Simulation summary

NbTiCP in P-6m2 | r²SCAN | unscreened Drude ħω_p 2.38 eV | unscreened plasma energy (minimum over polarisation directions) 2.05 eV | lowest plasmon energy 21.26 eV | αs (opaque sample) 45 % | fraction of daylight transmitted by a 10-nm-thick film 22 % | hyperbolic bandwidth 0.00 eV
RuWV2 in P4/mmm | r²SCAN | shortest V–Ru bond length 2.62 Å | shortest V–W bond length 2.62 Å
CrLi2F6 in P4_2/mnm | r²SCAN | max. atomic spin moment ms 1.941 Bohr magnetons
CoFeTiSi in F-43m | LDA (remark: doubtful: the smearing may have much effect on the result) | DOS spin polarization near EF 59.03 % | max. atomic spin moment ms 0.533 Bohr magnetons
Nb2Sc3C4 in C2/m | r²SCAN | DOS at EF 0.38 per eV per atom
LaSc2Ge3 in P63/mmc | r²SCAN (remark: the magnetic order is undecided) | magnetic moment 0.09 Bohr magnetons per atom
Fm-3m Co2MnAl(100) on P4/nmm BiOCl(001) | r²SCAN+rVV10 | shortest interfacial contact distance 2.38 Å
Ti2ZrSe6 in R-3, (0001) in-plane biaxial strain of +4.5%, no out-of-plane cell relaxation | r²SCAN+D3(BJ) | wavenumber of the lowest-lying optical phonon at the Brillouin zone centre (negative if imaginary) 28.47 cm⁻¹
MgS in P6_3mc | HSE06 | high-frequency dielectric constant ε∞ 3.75 | n 1.94 | birefringence Δn 0.007 | below-bandgap Fresnel reflectance 0.102 | optical polarizability 5.18 Å³ per formula unit [observed: MgS (Fm-3m): refractive index 2.268 (at 589 nm, 298 K); MgS (rock-salt, Fm-3m): electronic permittivity 5.11]
Ir3NiFe6 in R3m | r²SCAN | compression modulus 219 GPa
Fm-3m Au(110) on Pnma Nd2S3(101) | r²SCAN+rVV10 with HSE06 band edges (remark: this method failed a lab check: a barrier's change between two metals on one substrate; 4f levels left out) | Schottky barrier to the conduction band 0.359 eV | Schottky barrier to the valence band 1.07 eV
Rh2ThSi2 in I4/mmm | r²SCAN | bulk resistivity times mean free path along the axis where the product is largest 17.2 ×10⁻¹⁶ Ω m²
PdRh5Mg6 in Cmmm | r²SCAN | compression modulus 124 GPa
Ta3C2 in R-3m, (01-18) surface | r²SCAN | work function Φ 3.58 eV
ZnMnSr2O2S2 in P3m1 | PET-OMat-S (machine-learned potential) | compression modulus 60 GPa
AlZrHf in P6_3/mmc | LDA | volume per atom 19.1 Å3/atom
Sn5Pt3 in I4/m | r²SCAN | compression modulus 103 GPa
Zr4Al3 in P6/mmm, (10-12) surface | r²SCAN | E_surf 1.92 J/m²
TiHfCa2O6 in P2_1/c, at 600 kelvin | r²SCAN | third- to second-order force ratio F3/F2 in percent at classical thermal displacements 21 | four-phonon scattering as a percentage of all scattering of heat-carrying phonons 14 | Wigner coherence term as a percentage of total κL 36
InRuCoHf in F-43m | r²SCAN | shear modulus 93.8 GPa | Young's modulus (Y) 236 GPa | Poisson's ratio (μ) 0.26 | density 11.9 g/cc | B 161 GPa | universal elastic anisotropy index 0.08
PtY2Se in Cmcm | r²SCAN | average interband contribution to Im(ε) in the 800–2500 nm range 17
CrAlMgO4 spinel(001) surface in Imma, top layer half a plane of Al2O4, then Mg | r²SCAN+U | local moment on the chromium atoms nearest the surface 2.40 Bohr magnetons
amorphous Ti38Nb29Si17Al16 oxide | r²SCAN+rVV10 (remark: a learned potential made the glass) | average Born effective charge of Al 3.25 e | average Born effective charge of Nb 5.94 e | average Born effective charge of O -2.28 e | average Born effective charge of Si 3.87 e | average Born effective charge of Ti 4.75 e
Ag3PdLa4 in Pmm2, (001) in-plane biaxial strain of +1.5%, no out-of-plane cell relaxation | SevenNet-l3i5 (machine-learned potential) | strain energy per atom 3.964 meV per atom | average in-plane stress (tensile positive) 1.450 GPa
Co2TaTi in P4/mmm | r²SCAN+SOC | magnetocrystalline anisotropy coefficient -3.80 MJ/m³ | magnetocrystalline anisotropy (MCA) -0.66 meV per magnetic atom | spin magnetization μ₀M 0.59 T
amorphous Zr2Al2O7, P on O's site | HSE06 (remark: this method missed its lab check; a learned potential made the glass) | standard deviation over sites of the vertical charge transition level above the VBM, charge 0 to +1 0.77 eV | standard deviation over sites of the vertical charge transition level above the VBM, charge 0 to -1 0.52 eV | standard deviation over sites of the vertical charge transition level above the VBM, charge -1 to 0 0.28 eV
Co5Al in Cmmm | r²SCAN | L* (CIELAB colour) 82 | CIELAB a* 1
Ge/Si(111) heterojunction with Na incorporated interstitially at the interface, 1.95 x 10^14 cm^-2 | r²SCAN | interstitial energy in the silicon interior with respect to the main interface site 0.22 eV | energy at an interstitial site in the interface with respect to the main interfacial site 0.00 eV | interstitial energy in the germanium interior with respect to the main interface site 0.06 eV
Cs2BaTa2O7 in I4/mmm | r²SCAN | formation energy from the elements -2.95 eV per atom
Sm2W3Si4 in P21/c, (110) surface | r²SCAN | E_surf 1.79 J/m²
Ru3ZrSc2 in P-3m1 | r²SCAN | number of electrons in occupied 3d states per Sc atom 1.8 | centroid of the occupied Sc 3d PDOS (EF = 0) -1.86 eV | number of electrons in occupied 4d states per Zr atom 2.9 | centroid of the occupied Zr 4d PDOS (EF = 0) -2.33 eV | number of electrons in occupied 4d states per Ru atom 7.5 | centroid of the occupied Ru 4d PDOS (EF = 0) -1.86 eV
BiInBa2As in P2_1/m | r²SCAN+rVV10 | centroid of the occupied As 4p PDOS (EF = 0) -2.01 eV